Simulation summary

AlGa₂N₃ (space group #164) was studied in PBEsol, where its unit cell volume equals 54.27 Å³ and its number of atoms in the cell equals 6.
Within r2SCAN+rVV10, Ba₄Te₃ (space group #221) is found to have a unit cell volume (7 atoms) of 337.3 Å³.
Hf3ZrGe4Sb4 (space group I4mm) was studied in HSE06, where its volume of the unit cell equals 495.8 Å³ and its number of atoms in the cell equals 24.
Within r2SCAN, CaRh2Ge2 (space group I4/mmm) is found to have a volume of the conventional unit cell (10 atoms) of 178.7 Å³.
tetragonal PSn was studied in PBEsol, where its conventional cell volume equals 86.61 Å³ and its number of atoms in the cell equals 4.
AsGa₄InSb₄ (space group #160) was studied in AM05, where its unit cell volume (hexagonal axes) equals 878.0 Å³, its number of formula units Z equals 3 and its volume per atom equals 29.27 Å³.
CGe₂Si₂Sn (space group #156) was studied in PBEsol, where its cell volume V (6 atoms) equals 116.8 Å³.
Within PBE+D3(BJ), BiSbSeTe₂ (space group #160) is found to have a volume of the conventional unit cell (hexagonal axes) of 457.8 Å³ and a number of formula units Z of 3.
Within r2SCAN, CaMgIn (space group P-62m) is found to have a cell volume V (9 atoms) of 246.7 Å³.
Co₂LaZr (space group #123) was studied in PBEsol, where its unit cell volume equals 70.21 Å³ and its number of atoms in the cell equals 4.
PdRuSi₄ (space group #166) was studied in PBE, where its unit cell volume (hexagonal axes, Z = 3) equals 282.7 Å³.
Within r2SCAN+rVV10, Pm₂Rb₃Te₆Tm (space group #12) is found to have a unit cell volume of 900.5 Å³ and a number of atoms in the cell of 24.